| formula | space group | theory | remark | result |
|---|---|---|---|---|
| tetragonal GdZn2SiGe | I4mm | GGA-PBEsol | another spin order may be lower | magnetic moment 6.95 μB per formula unit |
| monoclinic La4RhAsTe2 | P2/m | r²SCAN+rVV10 | - | total magnetic moment per formula unit 0.41 μB |
| tetragonal CaMnS2 | I4_1/amd | GGA-PBE | - | total spin moment 0.00 μB per formula unit |
| LiCdInF6 | P-31c | r²SCAN | - | net magnetic moment 0.00 μB/formula unit |